Simulation summary

Cu$_3$CdTi$_4$O$_{12}$ [Im$\bar{3}$]
functional: DFT-PBE
unit cell volume: 414.0 Å³
number of atoms in the cell: 40
volume per atom: 10.35 Å³

Nb2Mo4RuPt [Pmmm]
functional: DFT-PBEsol
unit cell volume: 125.0 Å³
number of formula units Z: 1
volume per atom: 15.62 Å³